DFT (r2SCAN) predicts that tetragonal MnRhAl$_{2}$ (No. 139) has a volume per atom of 13.7 Å3/atom.

DFT (r2SCAN) predicts that orthorhombic Ti$_{6}$Fe$_{5}$Cu (No. 71) has a ρλ along the worst axis of 14.0 ×10⁻¹⁶ Ω m² and a degree of transport spin polarisation of 58 %.

r2SCAN+rVV10 predicts that amorphous Al$_{31.1}$Hf$_{4.8}$Sr$_{4}$O$_{60.2}$ (remark: a learned potential made the glass) has a density of 4.13 g cm⁻³.

DFT (r2SCAN) gives fcc neodymium (No. 225) an E$_{f}$ of 0.01 eV per atom.